Mg3Au2Al7 (R-3m, No. 166)
functional: DFT-r2SCAN
convex hull distance ΔE_hull: 131 meV per atom
cohesive energy E_c: 3.23 eV atom⁻¹
total density of states (TDOS) at E_F: 0.30 per eV per atom
band-structure Sommerfeld coefficient γ_band: 8.5 mJ/(mol K²)
ρ_calc: 4.98 g/cm³
formation energy per atom including spin-orbit coupling: -0.151 eV atom⁻¹

Ba3Ca5 (R-3m, No. 166)
functional: DFT-r2SCAN
convex hull distance ΔE_hull: 36 meV per atom
total density of states (TDOS) at E_F: 0.84 per eV per atom
band-structure Sommerfeld coefficient γ_band: 15.84 mJ/(mol K²)
ρ_calc: 2.51 g/cm³

BaAu4Bi2 (I4/mmm)
functional: r2SCAN+rVV10
convex hull distance ΔE_hull: 137 meV per atom
cohesive energy E_c: 3.49 eV atom⁻¹
total density of states (TDOS) at E_F: 0.36 per eV per atom
band-structure Sommerfeld coefficient γ_band: 6.02 mJ/(mol K²)
ρ_calc: 12.79 g/cm³
formation energy per atom including spin-orbit coupling: -0.220 eV atom⁻¹

Ta2MoSi6 (C222, No. 21)
functional: DFT-r2SCAN
convex hull distance ΔE_hull: 27 meV per atom
cohesive energy E_c: 5.94 eV atom⁻¹
total density of states (TDOS) at E_F: 0.26 per eV per atom
band-structure Sommerfeld coefficient γ_band: 5.58 mJ/(mol K²)
ρ_calc: 8.23 g/cm³
formation energy per atom including spin-orbit coupling: -0.434 eV atom⁻¹

Nb2Co5GaB2 (P4/mbm)
functional: DFT-r2SCAN
convex hull distance ΔE_hull: 24 meV per atom
cohesive energy E_c: 5.53 eV atom⁻¹
total density of states (TDOS) at E_F: 0.56 per eV per atom
band-structure Sommerfeld coefficient γ_band: 13.3 mJ/(mol K²)
ρ_calc: 8.66 g/cm³

WFeIr2 (Pmmm, No. 47)
functional: DFT-r2SCAN
convex hull distance ΔE_hull: 55 meV per atom
cohesive energy E_c: 6.95 eV atom⁻¹
total density of states (TDOS) at E_F: 0.58 per eV per atom
band-structure Sommerfeld coefficient γ_band: 5.48 mJ/(mol K²)
ρ_calc: 18.37 g/cm³
formation energy per atom including spin-orbit coupling: -0.225 eV atom⁻¹

Ca2Ag2In (C2/c)
functional: DFT-r2SCAN
convex hull distance ΔE_hull: 0.0 meV per atom
cohesive energy E_c: 2.88 eV atom⁻¹
total density of states (TDOS) at E_F: 0.52 per eV per atom
band-structure Sommerfeld coefficient γ_band: 6.10 mJ/(mol K²)
ρ_calc: 5.45 g/cm³

TiNi4Zn3 (Pmma, No. 51)
functional: DFT-r2SCAN
convex hull distance ΔE_hull: 16 meV per atom
cohesive energy E_c: 3.78 eV atom⁻¹
total density of states (TDOS) at E_F: 0.38 per eV per atom
band-structure Sommerfeld coefficient γ_band: 7.12 mJ/(mol K²)
ρ_calc: 8.32 g/cm³

Ta3Mo5 (P2/m, No. 10)
functional: DFT-r2SCAN
convex hull distance ΔE_hull: 14 meV per atom
cohesive energy E_c: 6.68 eV atom⁻¹
total density of states (TDOS) at E_F: 0.49 per eV per atom
band-structure Sommerfeld coefficient γ_band: 9.20 mJ/(mol K²)
ρ_calc: 12.94 g/cm³
formation energy per atom including spin-orbit coupling: -0.185 eV atom⁻¹

Cs3NaU2S6 (C2/m, No. 12)
functional: r2SCAN+rVV10
convex hull distance ΔE_hull: 0.0 meV per atom
cohesive energy E_c: 4.55 eV atom⁻¹
total density of states (TDOS) at E_F: 0.16 per eV per atom
band-structure Sommerfeld coefficient γ_band: 4.4 mJ/(mol K²)
ρ_calc: 5.12 g/cm³
formation energy per atom including spin-orbit coupling: -1.732 eV atom⁻¹

Sc3RhGaAl2Ge2 (Amm2, No. 38)
functional: DFT-r2SCAN
convex hull distance ΔE_hull: 0.0 meV per atom
cohesive energy E_c: 4.83 eV atom⁻¹
total density of states (TDOS) at E_F: 0.29 per eV per atom
band-structure Sommerfeld coefficient γ_band: 6.12 mJ/(mol K²)
ρ_calc: 5.41 g/cm³

Zr3NbCo8 (R3m, No. 160)
functional: DFT-r2SCAN
convex hull distance ΔE_hull: 58 meV per atom
cohesive energy E_c: 5.27 eV atom⁻¹
total density of states (TDOS) at E_F: 0.78 per eV per atom
band-structure Sommerfeld coefficient γ_band: 22.1 mJ/(mol K²)
ρ_calc: 8.46 g/cm³

TbAg2In (Fm-3m, No. 225)
functional: DFT-r2SCAN
convex hull distance ΔE_hull: 0.0 meV per atom
total density of states (TDOS) at E_F: 0.33 per eV per atom
band-structure Sommerfeld coefficient γ_band: 3.08 mJ/(mol K²)
ρ_calc: 9.68 g/cm³

CaY3In2 (Pmma, No. 51)
functional: DFT-r2SCAN
convex hull distance ΔE_hull: 0.0 meV per atom
cohesive energy E_c: 3.71 eV atom⁻¹
total density of states (TDOS) at E_F: 0.45 per eV per atom
band-structure Sommerfeld coefficient γ_band: 6.36 mJ/(mol K²)
ρ_calc: 5.16 g/cm³

Sr2GeAsP (P21/m, No. 11)
functional: r2SCAN+rVV10
convex hull distance ΔE_hull: 121 meV per atom
cohesive energy E_c: 3.85 eV atom⁻¹
total density of states (TDOS) at E_F: 0.28 per eV per atom
band-structure Sommerfeld coefficient γ_band: 3.30 mJ/(mol K²)
ρ_calc: 4.36 g/cm³

CuCrSe4 (P21/c, No. 14)
functional: DFT-r2SCAN
convex hull distance ΔE_hull: 58 meV per atom
cohesive energy E_c: 3.31 eV atom⁻¹
total density of states (TDOS) at E_F: 0.26 per eV per atom
band-structure Sommerfeld coefficient γ_band: 3.60 mJ/(mol K²)
ρ_calc: 6.18 g/cm³

HfTiV4 (F-43m, No. 216)
functional: DFT-r2SCAN
convex hull distance ΔE_hull: 82 meV per atom
cohesive energy E_c: 4.88 eV atom⁻¹
band-structure Sommerfeld coefficient γ_band: 18.60 mJ/(mol K²)
ρ_calc: 7.42 g/cm³
formation energy per atom including spin-orbit coupling: 0.071 eV atom⁻¹

Ce2UPu3N6 (C2/m, No. 12)
functional: DFT-r2SCAN
convex hull distance ΔE_hull: 0.0 meV per atom
cohesive energy E_c: 5.96 eV atom⁻¹
total density of states (TDOS) at E_F: 0.63 per eV per atom
band-structure Sommerfeld coefficient γ_band: 17.9 mJ/(mol K²)
ρ_calc: 11.87 g/cm³
formation energy per atom including spin-orbit coupling: -1.655 eV atom⁻¹

MgAuGa (P-62m)
functional: DFT-r2SCAN
convex hull distance ΔE_hull: 0.0 meV per atom
cohesive energy E_c: 3.10 eV atom⁻¹
total density of states (TDOS) at E_F: 0.27 per eV per atom
band-structure Sommerfeld coefficient γ_band: 1.89 mJ/(mol K²)
ρ_calc: 9.11 g/cm³
formation energy per atom including spin-orbit coupling: -0.468 eV atom⁻¹

CaRu2C2 (Fddd, No. 70)
functional: DFT-r2SCAN
convex hull distance ΔE_hull: 6 meV per atom
cohesive energy E_c: 6.12 eV atom⁻¹
total density of states (TDOS) at E_F: 0.16 per eV per atom
band-structure Sommerfeld coefficient γ_band: 1.90 mJ/(mol K²)
ρ_calc: 6.58 g/cm³

Gd3Pd7P4 (C2/m, No. 12)
functional: DFT-r2SCAN
convex hull distance ΔE_hull: 10 meV per atom
cohesive energy E_c: 4.92 eV atom⁻¹
total density of states (TDOS) at E_F: 0.55 per eV per atom
band-structure Sommerfeld coefficient γ_band: 18.1 mJ/(mol K²)
ρ_calc: 9.43 g/cm³

Zr2P3S (P4mm)
functional: DFT-r2SCAN
convex hull distance ΔE_hull: 37 meV per atom
cohesive energy E_c: 5.32 eV atom⁻¹
total density of states (TDOS) at E_F: 0.18 per eV per atom
band-structure Sommerfeld coefficient γ_band: 2.58 mJ/(mol K²)
ρ_calc: 5.01 g/cm³

Mn4Pd7Au (P-1, No. 2)
functional: DFT-r2SCAN
convex hull distance ΔE_hull: 63 meV per atom
cohesive energy E_c: 4.15 eV atom⁻¹
total density of states (TDOS) at E_F: 0.44 per eV per atom
band-structure Sommerfeld coefficient γ_band: 12.4 mJ/(mol K²)
ρ_calc: 10.64 g/cm³
formation energy per atom including spin-orbit coupling: -0.396 eV atom⁻¹

Cu10Ge3 (P63/m, No. 176)
functional: DFT-r2SCAN
convex hull distance ΔE_hull: 55 meV per atom
cohesive energy E_c: 3.84 eV atom⁻¹
total density of states (TDOS) at E_F: 0.21 per eV per atom
band-structure Sommerfeld coefficient γ_band: 6.5 mJ/(mol K²)
ρ_calc: 8.70 g/cm³